* TlNbF₆ (space group Fm-3m, no. 225): r2SCAN cell volume V (32 atoms) 836.8 Å³
* Y2Mg2Ru (space group I4/mmm): r2SCAN cell volume V 237.2 Å³, number of atoms in the cell 10
* Y3Sc2Ga3O12 (space group Ia-3d): r2SCAN cell volume V (Z = 8) 1944 Å³, volume per atom 12.15 Å³
* SrNi₂Ga₃ (space group P6/mmm, no. 191): LAK cell volume V (Z = 1) 105.2 Å³, volume per atom 17.53 Å³